First-principles data

Q: What does anisotropic Eliashberg theory in r2SCAN give for SrLa2Ga6 (space group P6/mmm) (spin-orbit: if heavy)?
A: The anisotropic Eliashberg Tc with the r2SCAN functional (incl. SOC correction, if any) is 0.3 K.

Task: estimate the anisotropic Eliashberg theory in r2SCAN result for Nb2NiSi2 (space group C2/m) (spin-orbit: if heavy).
Answer: anisotropic Eliashberg Tc with the r2SCAN functional (incl. SOC correction, if any) 0.0 K